Simulation summary

As2 Sr1 Zn2 (space group P-3m1) / r²SCAN, harmonic / upper edge divided by lower edge of the lowest-frequency gap in the r2SCAN phonon spectrum (set to 1 without a gap) 1 / DFT-r2SCAN zero point energy 25.6 meV atom⁻¹ / S_vib(298 K, r2SCAN) 187.5 J/(mol K)